Calculated properties

## Mg2Ca2N (R-3m, No. 166)
vdW-DF3-opt2 results
volume of the unit cell (hexagonal axes, 15 atoms): 352.5 Å³
volume per atom: 23.50 Å³